{"compound": "Ru", "space_group": "Fm-3m", "method": "GGA-PBEsol", "volume of the conventional unit cell (4 atoms) [Å³]": 53.52}
{"compound": "ScGeTaO6", "space_group": "#102", "method": "r²SCAN", "unit cell volume [Å³]": 198.6, "number of formula units Z": 2}
{"compound": "SrBiO2Br", "space_group": "#63", "method": "MACE-MPA-0 (machine-learned potential)", "unit-cell volume [Å³]": 443.2, "number of formula units Z": 4}
{"compound": "Hf6MnInBi", "space_group": "#174", "method": "GGA-PBEsol", "unit cell volume [Å³]": 185.2, "number of atoms in the cell": 9}
{"compound": "VMo2C2", "space_group": "#166", "method": "SevenNet-l3i5 (machine-learned potential)", "conventional cell volume (hexagonal axes, 15 atoms) [Å³]": 170.7}
{"compound": "Ge2Si3", "space_group": "#166", "method": "r²SCAN", "unit cell volume (hexagonal axes) [Å³]": 632.7, "number of formula units Z": 6}
{"compound": "HfZrRu2As2", "space_group": "#115", "method": "HSE", "volume of the conventional unit cell [Å³]": 110.5, "number of formula units Z": 1}
{"compound": "Cu2HgCl4", "space_group": "#111", "method": "r²SCAN", "cell volume (Z = 1) [Å³]": 168.8}
{"compound": "SrLaOs2N4", "space_group": "I4/mmm", "method": "GGA-PBEsol", "conventional cell volume [Å³]": 224.0, "number of atoms in the cell": 16, "volume per atom [Å³]": 14.00}
{"compound": "MoIr3", "space_group": "#194", "method": "GGA-PBE", "unit cell volume [Å³]": 117.2, "number of atoms in the cell": 8}
{"compound": "MoTaAlC", "space_group": "#186", "method": "LDA", "unit cell volume (Z = 2) [Å³]": 107.3, "volume per atom [Å³]": 13.41}
{"compound": "LiSrCl3", "space_group": "#176", "method": "r2SCAN+rVV10", "unit cell volume (10 atoms) [Å³]": 223.5}
{"compound": "MnCu4Sn", "space_group": "F-43m", "method": "r²SCAN", "cell volume V (Z = 4) [Å³]": 332.2}
{"compound": "AgGaTeS", "space_group": "#24", "method": "PET-OMAD-S+D3(BJ) (machine-learned potential)", "cell volume V [Å³]": 383.9, "number of atoms in the cell": 16}
{"compound": "MoAl5", "space_group": "#182", "method": "GGA-PBEsol", "volume of the unit cell (12 atoms) [Å³]": 182.0}
{"compound": "Cd(CH4N2S)2(SCN)2", "space_group": "#2", "method": "r2SCAN+rVV10", "volume of the unit cell (23 atoms) [Å³]": 289.1, "volume per atom [Å³]": 12.57}